First-principles data

GaAlO3 (Pna21)
functional: r2SCAN
binding energy of a hydrogen-like donor: 38.50 meV
orbital radius of a hydrogen-like donor: 14.7 Å
static permittivity that screens a point charge: 12.6